Calculations on Ca8Mg (space group I4/mmm) with DFT-r2SCAN yield a unit cell volume of 721.3 Å³ and a number of atoms in the cell of 18.
With r²SCAN+rVV10, we obtain for triclinic C17H8AgF3N2O3S (space group P-1) a unit cell volume of 814.8 Å³ and a number of atoms in the cell of 70.